## NaPb2SbTe4 (space group C2/m)
derived from perturbation theory for the dielectric response (r2SCAN) results
maximum refractive index n over all polarization directions: 5.13
mean Born dynamical charge on Sb: 7.80 e